| Compound | Space group | System | observed | Theory | Remark | Result |
|---|---|---|---|---|---|---|
| orthorhombic La3InO6 | Cmc2_1, orthorhombic | O(i) center, at the allowed chemical potentials that minimize its formation energy | - | r2SCAN with HSE06 band edges | - | defect formation energy E^f for a mid-gap Fermi level 1.69 eV |
| α-tungsten monoboride | I4_1/amd, tetragonal | - | density = 16 g/cm³ (δ, tetragonal), cohesive energy = 7.73 eV per atom (tetragonal, atomization energy from thermochemical data at 298 K) | r²SCAN | - | volumetric mass density 15.63 g/cm³; cohesive energy 7.46 eV per atom; DOS at the Fermi level 0.28 per eV per atom |
| monoclinic ordered CdBr1.5Cl0.5 | Pm, monoclinic | - | - | r2SCAN+rVV10 | - | computed minimum direct energy gap 3.47 eV |
| tetragonal Ba2MgS2Br2 | I4/mmm, tetragonal | - | - | PBEsol | - | softest optical mode frequency at q = 0 (negative if unstable) 47.37 cm⁻¹; average ε_∞ 4.454; long-wavelength index of refraction (isotropic average) 2.110; birefringence (n_e − n_o) -0.025 |
| monoclinic ordered In0.5Al0.5Se | C2/c, monoclinic | (010) face, slab thickness = 12.1 Å | - | HISS | - | computed minimum direct band gap 1.179 eV |
| tetragonal Pd4CuAl3 | P4/mmm, tetragonal | - | - | r²SCAN | - | elastic stiffness constant C11 196 GPa; elastic stiffness constant C12 163 GPa; elastic stiffness constant C13 157 GPa; elastic stiffness constant C33 198 GPa; elastic stiffness constant C44 92.5 GPa; elastic stiffness constant C66 93.8 GPa |
| orthorhombic Si2(CN2)N2 | Aea2, orthorhombic | Ta(C) center, assuming phase equilibrium with the bulk decomposition products | - | r2SCAN with HSE06 band edges | further charges may be stable | formation energy at the VBM for charge state +1 1.74 eV; formation energy at the VBM for charge state 0 4.90 eV; formation energy at the VBM for charge state -1 8.38 eV; formation energy at the VBM for charge state -2 12.72 eV; formation energy at the VBM for charge state -3 17.01 eV |
| SrTiPd6 | P4/mmm | - | - | r²SCAN | - | D(E_F) 0.43 per eV per atom |